(110) AlGa3P4 surface (P-43m, No. 215), outermost layer Ga2P2, subsurface GaAlP2 and, on the other side, outermost layer GaAlP2, subsurface Ga2P2
functional: r2SCAN meta-GGA
mean surface energy γ: 0.95 J/m^2
E_CBM − ESS (lowest unoccupied surface state): 0.46 eV
mean tensile surface stress τ (in-plane average): 0.6 N/m

(021) Cu5Mg13Y5 surface (Cmcm, No. 63), outermost layer Mg, subsurface MgCu and, on the other side, outermost layer Mg, subsurface Mg and YMg2Cu
functional: r2SCAN meta-GGA
mean surface energy γ: 1.06 J/m^2
mean tensile surface stress τ (in-plane average): 0.6 N/m

yttrium dodecaboride (YB12) (Fm-3m, No. 225), (100) surface plane, outermost layer 4 B, subsurface 4 B and, on the other side, outermost layer YB4, subsurface 4 B
functional: r2SCAN meta-GGA
mean surface energy γ: 2.72 J/m^2
mean tensile surface stress τ (in-plane average): 2.1 N/m

(112) GaAuMg2La surface (I4mm, No. 107), outermost layer Au, subsurface LaMg2 and, on the other side, outermost layer Ga, subsurface LaMg2
functional: r2SCAN meta-GGA
mean surface energy γ: 0.94 J/m^2
mean tensile surface stress τ (in-plane average): 0.2 N/m